{"compound": "orthorhombic Cs2 Se8 Sn3 Zn1", "space_group": "#19", "method": "LAK", "volume of the conventional unit cell [Å³]": 1969, "number of atoms in the cell": 56}
{"compound": "hexagonal Ba1 Ga1 Ni1", "space_group": "#187", "method": "r2SCAN", "unit cell volume [Å³]": 75.74, "number of formula units Z": 1}
{"compound": "monoclinic Ge1 Pd3 Ru1 Si3", "space_group": "#6", "method": "optPBE-vdW", "unit-cell volume (8 atoms) [Å³]": 121.9}
{"compound": "hexagonal Ag1 Co2 Cu1", "space_group": "#187", "method": "r2SCAN", "unit-cell volume [Å³]": 51.64, "number of atoms in the cell": 4}